In3Au2La (C2/m, #12) by r2SCAN → resistivity times mean free path along worst axis 50.0 ×10⁻¹⁶ Ω m²
Sr2FeRuO6 (C2/m) by r2SCAN+U and HSE06 → highest polar longitudinal frequency 759 cm-1
Co2S (Cmcm, #63), +3% shear deformation between [001] and [100] by PBEsol+DMFT → largest lasting moment of a d shell in the paramagnet 0.316 μB, largest instantaneous moment of a d shell 1.501 μB, mass enhancement of the quasiparticles 1.634
AlCuFeTi (F-43m, #216) by r2SCAN + spin-orbit coupling → orbital moments (spins along c, Cu) 0.004 μB, orbital moments (spins along a, Cu) 0.001 μB